Calculated properties

## PbPtWO6 [P312]
r2SCAN0+SOC results
volume of the unit cell (Z = 1): 125.6 Å³
volume per atom: 13.95 Å³

## NaAg3Ti2Se6 [P31m]
r2SCAN+rVV10 results
conventional cell volume (Z = 1): 268.0 Å³

## Pb$_3$SiCl$_2$ [C2/m]
PET-MAD-S 1.6 (machine-learned potential) results
unit cell volume: 362.2 Å³
number of atoms in the cell: 12
volume per atom: 30.18 Å³

## A15 Mo$_3$Ge [Pm$\bar{3}$n]
DFT-PBEsol results
cell volume V: 118.2 Å³
number of formula units Z: 2